Simulation summary

DFT (r2SCAN) run on SrSbF5 in Pbcm finished: total spin moment = 0.00 μB/formula unit
DFT (r2SCAN) run on hP16-WB3 in P63/mmc, #194 finished: total spin moment = 0.00 μB/formula unit
DFT (r2SCAN) run on Ag5Ti in Cmmm, #65 (remark: another spin order may be lower) finished: total spin moment = 1.63 μB/formula unit
DFT (r2SCAN) run on Bi2ZnSr in I4/mmm, #139 finished: total spin moment = 0.00 μB/formula unit
revTPSS run on kagome metal Bi5Ti3Cs finished: total spin moment = 0.00 μB/formula unit
DFT (r2SCAN) run on AgCdInS3 in R3m finished: total spin moment = 0.00 μB/formula unit
DFT (r2SCAN) run on AuPdMo4 in Pmma, #51 finished: total spin moment = 0.00 μB/formula unit
DFT-LDA run on InAuHf in F-43m, #216 finished: total spin moment = 0.00 μB/formula unit
DFT (PBE) run on Cu2Pt2Co3 in I4/mmm, #139 (remark: another spin order may be lower) finished: total spin moment = 5.72 μB/formula unit
r²SCAN+D3(BJ) run on V2TaS4Se2 in P3m1, #156 finished: total spin moment = 2.66 μB/formula unit
N12 run on Pd9Fe2Mg in P4/mmm, #123 finished: total spin moment = 8.05 μB/formula unit
DFT (PBEsol) run on SnIn3Au10Co2 in Cm, #8 (remark: another spin order may be lower) finished: total spin moment = 2.62 μB/formula unit
DFT (PBE) run on Cu6HfFeSb4 in I4mm (remark: another spin order may be lower) finished: total spin moment = 2.87 μB/formula unit
HSE06+D3 run on corundum-type Ti2O3 (remark: in its own antiferromagnetic order) finished: total spin moment = 0.00 μB/formula unit
DFT (r2SCAN) run on AlScZnO4 in Cmcm, #63 finished: total spin moment = 0.00 μB/formula unit
hybrid DFT (HSE06) run on MnP2 in P6/mmm (remark: not the ground state) finished: total spin moment = 0.00 μB/formula unit
DFT (r2SCAN) run on Fe3Pd13 in Amm2 finished: total spin moment = 14.42 μB/formula unit
DFT (PBE) run on Co5Fe6WY in Imm2, #44 finished: total spin moment = 17.90 μB/formula unit
r²SCAN0 run on Ca2GeO4 in Cmc21 finished: total spin moment = 0.00 μB/formula unit
r²SCAN+U run on LiMn2O4 in P-3m1 finished: total spin moment = 7.0 μB/formula unit
r²SCAN+rVV10 run on Sc3SiTe2 in C2/m, #12 finished: total spin moment = 0.00 μB/formula unit
MS2 run on tetragonal CsO2 finished: total spin moment = 1.00 μB/formula unit
DFT (r2SCAN) run on NaCa2IO6 in P21/c finished: total spin moment = 0.00 μB/formula unit
hybrid DFT (HSE06) run on Al4CuIr2Mo in P4mm, #99 (remark: another spin order may be lower) finished: total spin moment = 1.38 μB/formula unit